tetragonal Pb2TiZrO6 in No. 123; GGA-PBE; conventional cell volume 135.6 Å³; number of formula units Z 1
rhombohedral Mg2CdZn2Se5 in No. 160; r²SCAN; unit cell volume (hexagonal axes) 759.7 Å³; number of atoms in the cell 30
monoclinic NbVO5 in No. 11; HSE; volume of the conventional unit cell (14 atoms) 183.6 Å³
SnMoS3Se in C2/m; rVV10; volume of the conventional unit cell (24 atoms) 534.1 Å³
rhombohedral CaCuZnAl in No. 160; HSE; unit cell volume (hexagonal axes, Z = 3) 247.5 Å³
monoclinic MnFePt2Ni8 in No. 12; GGA-PBEsol; unit-cell volume (24 atoms) 275.9 Å³
tetragonal europium orthoarsenate (EuAsO4) in No. 88; r²SCAN; volume of the unit cell (24 atoms) 293.0 Å³
cubic Cu6SnWSe8 in No. 216; PET-MAD-S 1.6 (machine-learned potential); conventional cell volume (64 atoms) 1439 Å³